Calculated properties

## Pd5Cu2Au (Immm)
DFT (r2SCAN) results
main component V_zz of the EFG tensor at Cu: -1.69 ×10²¹ V/m²
copper electric field gradient (EFG) asymmetry parameter: 0.66
abs(C_Q) for Cu: 9.01 MHz
highest nuclear quadrupole resonance frequency of copper: 4.82 MHz

## Ca3Rh2 (R-3)
DFT (r2SCAN) results
main component V_zz of the EFG tensor at Rh: -1.83 ×10²¹ V/m²
rhodium electric field gradient (EFG) asymmetry parameter: 0.95

## orthorhombic La4CoIr (No. 65)
DFT (r2SCAN) results
main component V_zz of the EFG tensor at Co: -5.58 ×10²¹ V/m²
cobalt electric field gradient (EFG) asymmetry parameter: 0.63
abs(C_Q) for Co: 56.6 MHz
highest nuclear quadrupole resonance frequency of cobalt: 11.6 MHz

## monoclinic CsZnSbSe3 (No. 11)
r2SCAN+rVV10 results
main component V_zz of the EFG tensor at Cs: -6.22 ×10²¹ V/m²
cesium electric field gradient (EFG) asymmetry parameter: 0.74
abs(C_Q) for Cs: 0.516 MHz
highest nuclear quadrupole resonance frequency of cesium: 0.104 MHz
main component V_zz of the EFG tensor at Zn: 1.15 ×10²¹ V/m²
zinc electric field gradient (EFG) asymmetry parameter: 0.93

## ZnP4O11 (P21/c)
DFT (r2SCAN) results
main component V_zz of the EFG tensor at Zn: -2.37 ×10²¹ V/m²
zinc electric field gradient (EFG) asymmetry parameter: 0.68
abs(C_Q) for Zn: 6.98 MHz
highest nuclear quadrupole resonance frequency of zinc: 1.95 MHz

## alpha-In(IO3)3
DFT (r2SCAN) results
main component V_zz of the EFG tensor at In: 1.88 ×10²¹ V/m²
indium electric field gradient (EFG) asymmetry parameter: 0.00
abs(C_Q) for In: 35.1 MHz
highest nuclear quadrupole resonance frequency of indium: 5.85 MHz
main component V_zz of the EFG tensor at I: -55.4 ×10²¹ V/m²
iodine electric field gradient (EFG) asymmetry parameter: 0.24

## orthorhombic Zr2CoZn (No. 38)
DFT (r2SCAN) results
main component V_zz of the EFG tensor at Co: 3.86 ×10²¹ V/m²
cobalt electric field gradient (EFG) asymmetry parameter: 0.51
abs(C_Q) for Co: 39.2 MHz
highest nuclear quadrupole resonance frequency of cobalt: 8.18 MHz
main component V_zz of the EFG tensor at Zn: 5.16 ×10²¹ V/m²
zinc electric field gradient (EFG) asymmetry parameter: 0.23

## triclinic LiCdBO3 (No. 2)
DFT (r2SCAN) results
main component V_zz of the EFG tensor at B: 2.74 ×10²¹ V/m²
boron electric field gradient (EFG) asymmetry parameter: 0.10
abs(C_Q) for B: 2.69 MHz
highest nuclear quadrupole resonance frequency of boron: 1.34 MHz

## tetragonal SrMg6Ag2 (No. 123)
DFT (r2SCAN) results
main component V_zz of the EFG tensor at Sr: 2.28 ×10²¹ V/m²
strontium electric field gradient (EFG) asymmetry parameter: 0.00
abs(C_Q) for Sr: 16.8 MHz
highest nuclear quadrupole resonance frequency of strontium: 2.80 MHz
main component V_zz of the EFG tensor at Ag: -4.45 ×10²¹ V/m²
silver electric field gradient (EFG) asymmetry parameter: 0.00

## BaAg3Te3 (P63/m)
r2SCAN+rVV10 results
main component V_zz of the EFG tensor at Ag: -2.34 ×10²¹ V/m²
silver electric field gradient (EFG) asymmetry parameter: 0.90
main component V_zz of the EFG tensor at Ba: -2.78 ×10²¹ V/m²
barium electric field gradient (EFG) asymmetry parameter: 0.00
abs(C_Q) for Ba: 15.8 MHz
highest nuclear quadrupole resonance frequency of barium: 7.92 MHz

## Ca2Ir2Zn3In (Cm)
DFT (r2SCAN) results
main component V_zz of the EFG tensor at In: 6.60 ×10²¹ V/m²
indium electric field gradient (EFG) asymmetry parameter: 0.81
abs(C_Q) for In: 123 MHz
highest nuclear quadrupole resonance frequency of indium: 19.4 MHz

## Ac2Au3Al4Sn (P-4m2)
DFT (r2SCAN) results
main component V_zz of the EFG tensor at Ac: 13.6 ×10²¹ V/m²
actinium electric field gradient (EFG) asymmetry parameter: 0.85
main component V_zz of the EFG tensor at Sn: -20.8 ×10²¹ V/m²
tin electric field gradient (EFG) asymmetry parameter: 0.00